First-principles data

- Be2TeSe [I-42d]: DFT-HSE06 theoretical bandgap energy 2.93 eV
- Sc₂Ge [#194]: r2SCAN-L theoretical bandgap energy 0.00 eV
- CrW₃ [#225]: DFT-HSE06 theoretical bandgap energy 0.00 eV
- V₆MgO₅F₁₉ [#1]: r2SCAN+U+rVV10 theoretical bandgap energy 1.37 eV
- NiCoTi₄As₂ [#6]: DFT-r2SCAN theoretical bandgap energy 0.00 eV
- ScY₄Sb₅ [#87]: DFT-HSE06 theoretical bandgap energy 0.00 eV
- CaFr₂At₄ [#139]: DFT-HSE06 theoretical bandgap energy 3.66 eV
- Cu₂Fe₃VP₆O₂₄ [#1]: r2SCAN+U theoretical bandgap energy 0.68 eV
- Ni₂Nb [#63], under biaxial strain of +1.6% in the (001) plane, other dimensions fixed: DFT-HSE06 (remark: doubtful) theoretical bandgap energy 0.00 eV
- Cs₆U₅O₂₈As₄ [#2]: DFT-HSE06 theoretical bandgap energy 4.18 eV
- ordered Hf₁.₅Zr₀.₅N [#12]: DFT-HSE06 theoretical bandgap energy 0.00 eV
- Pd₅Ta [#65], ε_biax = +2.4% in the (010) plane: HSE12s+SOC theoretical bandgap energy 0.00 eV
- TlSrCsI₆ [#149], same cell size and shape as CsSrInI₆: DFT-PBEsol theoretical bandgap energy 1.05 eV
- ordered Ge₀.₅Si₀.₅O₂ [#82]: DFT-HSE06 theoretical bandgap energy 6.79 eV
- Bi₁₁O₂₀P [#1]: DFT-HSE06 theoretical bandgap energy 2.26 eV
- AlP [P-6m2]: DFT-HSE06 theoretical bandgap energy 0.00 eV; vs experimental value: AlP (zincblende, F-43m): band gap = 2.45 eV (298 K, indirect)